Calculated properties

We ran r²SCAN on tetragonal AlSc₅Zn₄ (101) (space group P4/mmm) (9.7 Å thick film) and found that its surface energy is 1.7 J m-2.

When tetragonal KPb₂Pd₂ (001) (space group I4/mmm) is calculated with r²SCAN (remark: perhaps lowered by a distortion), the surface energy is 0.4 J m-2.